Simulation summary

According to r2SCAN, Ag9BaPd3 [C2/m] has a distance to the convex hull of 29 meV per atom, a cohesive energy of the solid of 3.24 eV per atom, a Fermi-level density of states of 0.29 per eV per atom, a Sommerfeld parameter γ from the bare DOS at EF of 8.7 mJ/(mol K²) and a crystallographic density Dx of 9.60 g/cm^3.

According to r2SCAN, Ga3MgPd4 [R3] has a distance to the convex hull of 13 meV per atom, a cohesive energy of the solid of 4.00 eV per atom, a Fermi-level density of states of 0.40 per eV per atom, a Sommerfeld parameter γ from the bare DOS at EF of 7.60 mJ/(mol K²) and a crystallographic density Dx of 9.12 g/cm^3.

At the PBEsol+DMFT level, TaV2N [C2/m] shows a γ of 7.076 mJ/(mol K²).

At the r2SCAN level, Pt2ScSrTi [I-4m2] shows a distance to the convex hull of 55 meV per atom, a cohesive energy of the solid of 5.30 eV per atom, a Fermi-level density of states of 0.68 per eV per atom, a Sommerfeld parameter γ from the bare DOS at EF of 8.00 mJ/(mol K²), a crystallographic density Dx of 8.57 g/cm^3 and a formation energy per atom including spin-orbit coupling of -0.924 eV per atom.